Calculations on hexagonal Ru2Si (P-62m, No. 189) with DFT-PBEsol yield a unit cell volume (Z = 3) of 119.2 Å³ and a volume per atom of 13.24 Å³.
Calculations on Pt3Ni5Ge3Si5 (Cm) with DFT-HSE06 yield a cell volume of 433.2 Å³ and a number of atoms in the cell of 32.